Calculated properties

## Y4MgCu3 [Pmmm]
r2SCAN results
convex hull distance ΔE_hull: 60 meV/atom
energy of cohesion: 3.88 eV per atom
DOS at the Fermi level: 0.63 per eV per atom
band-structure Sommerfeld coefficient γ_band: 11.84 mJ/(mol K²)
volumetric mass density: 5.32 g/cm³

## Ni3Pd4Cu2 [C2/m]
r2SCAN results
convex hull distance ΔE_hull: 84 meV/atom
energy of cohesion: 4.22 eV per atom
DOS at the Fermi level: 0.76 per eV per atom
band-structure Sommerfeld coefficient γ_band: 16.11 mJ/(mol K²)
volumetric mass density: 10.38 g/cm³